With DFT-PBEsol, we obtain for chromium aluminium carbide MAX phase a formation energy of -0.23 eV per atom.

With r2SCAN+rVV10, we obtain for In₂AlAsSe₃ (space group #8) a field gradient Vzz (Al) of -1.78 ×10²¹ V/m², a field gradient's asymmetry (Al) of 0.87, a quadrupole coupling size (Al) of 6.32 MHz, a highest NQR line (Al) of 1.71 MHz, a field gradient Vzz (As) of 7.88 ×10²¹ V/m² and a field gradient's asymmetry (As) of 0.71.

With DFT (r2SCAN), we obtain for ScHf2ZrTaC5 (space group R3m) a calculated band gap of 0.00 eV.

With hybrid DFT (HSE06), we obtain for Sn replacing Mo (Sn_Mo) in 2H-moly disulfide (space group #194) a zero phonon line (hole capture at charge -2) of 1.01 eV, a relaxation energy (hole capture at charge -2) of 0.05 eV, an emission peak if radiative (hole capture at charge -2) of 0.96 eV and an emission width at 300 K (hole capture at charge -2) of 0.12 eV.

With r2SCAN+U, we obtain for Na₅Ni₂(CO₃)₂(PO₄)₂ (space group #6) an electrons per atom (filled shells, Ni 3d) of 8.1, a band centre from the valence band top (filled shells, Ni 3d) of -2.86 eV, an electrons per atom (filled shells, C 2p) of 1.4, a band centre from the valence band top (filled shells, C 2p) of -6.42 eV, an electrons per atom (filled shells, P 3p) of 1.1 and a band centre from the valence band top (filled shells, P 3p) of -5.17 eV.

Calculations on Ni₁₅AlSi₄ (space group #123) with DFT (r2SCAN) yield a magnetic moment of 0.09 μB per atom.

Calculations on Au₃AsTe₄ (space group #121) ((001) in-plane biaxial strain of +2.25%) with v2-sregTM yield a density of states within about 0.2 eV of the Fermi level of 0.455 states/eV per atom.

With r2SCAN+rVV10, we obtain for TeSe (space group #1) a mean Bader charge (Te) of 0.25 e and a mean Bader charge (Se) of -0.25 e.

Calculations on a vacant Zn site (Va_Zn) in lanthanum zinc titanate (space group #14) (defect formation energy minimized over growth conditions) with r2SCAN with HSE06 band edges (remark: further charges may be stable) yield a formation energy with Fermi level in mid gap of 0.42 eV.

Calculations on AlB2N3 (space group I-4m2) with PBE0-1/3 yield a calculated smallest direct gap of 6.503 eV.

With DFT-PBEsol, we obtain for ordered Cd₀.₂₅Hg₀.₂₅Zn₀.₅Te (space group #8) ((001) in-plane biaxial strain of +1%) a calculated band gap of 0.27 eV.

Experimentally, CsI (Pm-3m) has a bulk modulus of 12.6 GPa. With r2SCANh, we obtain for CsCl-type CsI (space group Pm-3m) a bulk modulus of 12 GPa.

Calculations on Pb2PdCl6 (space group P21/c) (at 300 K) with r2SCAN+rVV10 yield a frequency below which heat is carried (50%) of 24 cm-1 and a frequency below which heat is carried (90%) of 80 cm-1.

With DFT (r2SCAN), we obtain for the (010) surface of InGa3N2Sb2 (space group Cm) (9.5 Å film) a surface electron affinity of 4.17 eV.

Calculations on LiTlSrCl₄ (space group #11) with r2SCAN + spin-orbit coupling yield a valence spin splitting of 0.00 meV, a valence spin splitting coefficient α of 0.00 eV Å, a conduction spin splitting of 0.00 meV and a conduction spin splitting coefficient α of 0.00 eV Å.

Calculations on Mg2Rh5GeP2 (space group P4/mbm) with DFT (r2SCAN) yield an interband ε2 (0.5 eV) of 49, an interband ε2 (0.75 eV) of 41, an interband ε2 (1 eV) of 34, an interband ε2 (1.25 eV) of 21, an interband ε2 (1.5 eV) of 20 and an interband ε2 (2 eV) of 14.